Calculated properties

Within PBEsol, Cd2HgSSe2 (P3m1) is found to have a volume of the unit cell of 163.1 Å³ and a number of formula units Z of 1.
Within PBEsol, La2AgAu (R-3m) is found to have a volume of the unit cell (hexagonal axes, 12 atoms) of 349.8 Å³.
Within MACE-MPA-0 (machine-learned potential), murashkoite (iron monophosphide) is found to have a volume of the unit cell (8 atoms) of 85.17 Å³ and a volume per atom of 10.65 Å³.
Within LDA, InAsO4 (indium(III) arsenate) (I4_1/a) is found to have a volume of the unit cell (24 atoms) of 252.6 Å³ and a volume per atom of 10.52 Å³.
Within PBE+U, MgAg2CrF7 (Imma) is found to have a volume of the unit cell of 605.0 Å³ and a number of formula units Z of 4.
Sc2MnTiO6 (R3) was studied in PET-OMat-S (machine-learned potential), where its volume of the unit cell (hexagonal axes) equals 348.3 Å³ and its number of formula units Z equals 3.
PdPtSn4 (P4/mmm) was studied in PET-MAD-S 1.6 (machine-learned potential), where its volume of the unit cell equals 137.4 Å³ and its number of atoms in the cell equals 6.
Within AM05, WSi2 (tungsten disilicide) (Fddd) is found to have a volume of the unit cell (Z = 8) of 318.8 Å³.
Rh5Ge (C2/m) was studied in PBEsol, where its volume of the unit cell (Z = 2) equals 164.2 Å³.
Within r2SCAN+U+rVV10, LiV3OF11 (P21) is found to have a volume of the unit cell (32 atoms) of 377.0 Å³.
Within optB88-vdW, Cs2CdBr (Cmcm) is found to have a volume of the unit cell of 832.4 Å³, a number of atoms in the cell of 16 and a volume per atom of 52.03 Å³.
BaGaH5 (Pmn2_1) was studied in r²SCAN, where its volume of the unit cell equals 196.4 Å³ and its number of atoms in the cell equals 14.
Within PET-OMat-S (machine-learned potential), Mo3Ir3Ge2Si (P-6) is found to have a volume of the unit cell (Z = 1) of 135.2 Å³.
Within PBEsol, GaP (gallium(III) phosphide) (P4_2/mnm) is found to have a volume of the unit cell of 169.9 Å³ and a number of formula units Z of 4.
PtSn4 (Ccce) was studied in rSCAN, where its volume of the unit cell equals 477.3 Å³, its number of atoms in the cell equals 20 and its volume per atom equals 23.87 Å³.
Within HSE06, TaNb4 (I4/m) is found to have a volume of the unit cell (10 atoms) of 178.6 Å³.